HfV₂Si₆ (#21); HISS; unit cell volume (18 atoms): 241.4 Å³
C8H15NO6 (P1); r²SCAN+rVV10; volume of the conventional unit cell: 498.6 Å³; number of atoms in the cell: 60; volume per atom: 8.310 Å³
Lu₂NAs (#156); SevenNet-l3i5 (machine-learned potential) (remark: doubtful: it relaxed to a cell whose proportions differ from the given one's by over 8%); cell volume V (4 atoms): 89.24 Å³
Mg₂Sc₄SnSi₃ (#38); r2SCAN; unit cell volume: 396.1 Å³; number of formula units Z: 2; volume per atom: 19.81 Å³